{"formula": "SnTi2ZrSe8", "sg": "P2/m, monoclinic", "xc": "rev-vdW-DF2", "cell volume (Z = 1) [Å³]": 287.2, "volume per atom [Å³]": 23.94}
{"formula": "RhZrAs", "sg": "F-43m, cubic", "xc": "PET-OMat-S (machine-learned potential)", "cell volume [Å³]": 227.3, "number of formula units Z": 4}
{"formula": "Mn2SbPb", "sg": "P-6m2, hexagonal", "xc": "PET-OMat-S (machine-learned potential)", "cell volume (Z = 1) [Å³]": 86.52, "volume per atom [Å³]": 21.63}
{"formula": "AgBaAs", "sg": "P6_3/mmc, hexagonal", "xc": "DFT-r2SCAN", "cell volume (Z = 2) [Å³]": 166.9}
{"formula": "Cd3Zn2SSe4", "sg": "Imm2, orthorhombic", "xc": "PET-MAD-S 1.6+D3(BJ) (machine-learned potential)", "unit-cell volume [Å³]": 502.4, "number of atoms in the cell": 20, "volume per atom [Å³]": 25.12}
{"formula": "PbTi10Si", "sg": "C2/m, monoclinic", "xc": "HSE12s", "cell volume (Z = 2) [Å³]": 409.9, "volume per atom [Å³]": 17.08}
{"formula": "Pd5Pt3Si4", "sg": "I-42m", "xc": "TM", "cell volume V (24 atoms) [Å³]": 364.0}
{"formula": "half-Heusler PbAuDy", "xc": "PBEsol+U", "unit cell volume [Å³]": 309.5, "number of atoms in the cell": 12}
{"formula": "KNaLi2Be4SbP3", "sg": "Cm", "xc": "DFT-PBEsol", "cell volume V [Å³]": 415.3, "number of formula units Z": 2, "volume per atom [Å³]": 17.30}
{"formula": "NbGe", "sg": "Pnma", "xc": "DFT-r2SCAN", "unit cell volume (Z = 4) [Å³]": 143.6}
{"formula": "TaWAs2", "sg": "Pmm2", "xc": "DFT-PBEsol", "conventional cell volume [Å³]": 65.96, "number of formula units Z": 1, "volume per atom [Å³]": 16.49}
{"formula": "AuSbSSe", "sg": "Amm2, orthorhombic", "xc": "CHGNet 0.3.0 (machine-learned potential)", "cell volume (8 atoms) [Å³]": 180.1, "volume per atom [Å³]": 22.51}
{"formula": "Hg2Cd5S6Se", "sg": "Imm2, orthorhombic", "xc": "DFT-r2SCAN", "cell volume [Å³]": 729.2, "number of formula units Z": 2}
{"formula": "antifluorite Li2Se", "sg": "Fm-3m", "xc": "DFT-PBE", "conventional cell volume [Å³]": 216.0, "number of formula units Z": 4}
{"formula": "TiGe2O6", "sg": "Pmn2_1, orthorhombic", "xc": "DFT-r2SCAN", "cell volume [Å³]": 174.1, "number of formula units Z": 2}
{"formula": "Bi2Zn2Sr", "sg": "P-3m1, trigonal", "xc": "r2SCAN+rVV10", "cell volume [Å³]": 143.4, "number of atoms in the cell": 5}